Computed values

| Formula | Space group | Functional | Remark | Result |
|---|---|---|---|---|
| ZrNb2TaSi8 | C222 | DFT-PBE | - | volume of the unit cell (24 atoms) 364.1 Å³; volume per atom 15.17 Å³ |
| cubic perovskite RbFeF3 | - | DFT-PBEsol | not the ground state | volume of the unit cell 70.62 Å³; number of formula units Z 1 |
| InCdCrBr6 | P312 | DFT-PBEsol | - | volume of the unit cell (Z = 1) 277.0 Å³ |
| 2H-AgAlO2 | - | r2SCAN+U+rVV10 | - | volume of the unit cell (8 atoms) 87.28 Å³ |
| Ba3Hg2As4 | C2/m | DFT-PBE | - | volume of the unit cell 548.5 Å³; number of formula units Z 2; volume per atom 30.47 Å³ |
| Rb2CrF4 | P4/mmm | DFT-HSE06 | - | volume of the unit cell (Z = 1) 153.3 Å³; volume per atom 21.90 Å³ |
| CaNiSiGe2 | I4mm | DFT-PBEsol | - | volume of the unit cell (10 atoms) 171.1 Å³ |
| BeMg3SeTe3 | Cm | DFT-PBEsol | - | volume of the unit cell 454.9 Å³; number of atoms in the cell 16 |
| PbSnO3 | Fd-3m | HISS | - | volume of the unit cell 1169 Å³; number of formula units Z 16 |
| TiFeGe | Pnma | DFT-r2SCAN | - | volume of the unit cell (12 atoms) 171.5 Å³ |
| wurtzite MgO | P63mc | DFT-PBE | - | volume of the unit cell (Z = 2) 50.13 Å³; volume per atom 12.53 Å³ |
| α-TiPt | - | MACE-MPA-0 (a learned potential that was trained on PBE), at its own relaxed structure and not DFT's | - | volume of the unit cell 62.56 Å³; number of formula units Z 2; volume per atom 15.64 Å³ |
| Al2AsSb | P-4m2 | MACE-MPA-0 (machine-learned potential) | - | volume of the unit cell 105.4 Å³; number of atoms in the cell 4; volume per atom 26.36 Å³ |
| scacchite (MnCl2) | R-3m | revPBE+D3 | D3 may have made this false | volume of the unit cell (hexagonal axes, 9 atoms) 196.7 Å³; volume per atom 21.86 Å³ |
| LiTm2AsS2 | P63/mmc | DFT-r2SCAN | - | volume of the unit cell 254.4 Å³; number of formula units Z 2 |
| rock-salt GaTe | Fm-3m | r2SCAN+SOC | - | volume of the unit cell (Z = 4) 202.3 Å³ |
| Pb3CdTe4 | C2/m | PET-OMAD-S (machine-learned potential) | - | volume of the unit cell 506.5 Å³; number of atoms in the cell 16; volume per atom 31.66 Å³ |
| Ga2CrO6 | P-31m | r2SCAN+rVV10 | - | volume of the unit cell (Z = 1) 83.43 Å³ |
| Pt3CoGe2Si2 | Pm | PET-OMat-S (machine-learned potential) | - | volume of the unit cell (Z = 1) 121.0 Å³; volume per atom 15.12 Å³ |
| GaSn2Sb | R3m | r2SCAN+rVV10 | - | volume of the unit cell (hexagonal axes, Z = 3) 381.1 Å³ |
| Rb2Mn5S6 | Cm | DFT-r2SCAN | - | volume of the unit cell 670.0 Å³; number of atoms in the cell 26 |
| W12Si23Bi4As | P4/nmm | DFT-r2SCAN | - | volume of the unit cell 1248 Å³; number of formula units Z 2 |
| Hf3Te | I-4 | DFT-r2SCAN | - | volume of the unit cell 704.0 Å³; number of atoms in the cell 32 |
| UPdGe | P-62m | SevenNet-0 (machine-learned potential) | - | volume of the unit cell (9 atoms) 176.9 Å³ |